Computed values

formula; symmetry; functional; spin-orbit split-off energy ΔSO (r2SCAN) [eV]; spin splitting at the top of the valence band with the r2SCAN meta-GGA [meV]; r2SCAN spin splitting at the conduction band minimum [meV]; linear spin-splitting coefficient at the conduction band minimum (r2SCAN) [eV Å]; relative weight of the Rashba component in the r2SCAN conduction-band-edge spin texture [%]
HgCd3S4; P-43m; r2SCAN with spin-orbit coupling; 0.006; 5; 0.000; 0.00; 0.00